DFT results

r²SCAN run on Pd₄Cu₂Zn₃ in P3̄m1 finished: mean Bader charge (Pd) = -0.40 e, mean Bader charge (Cu) = 0.17 e, mean Bader charge (Zn) = 0.42 e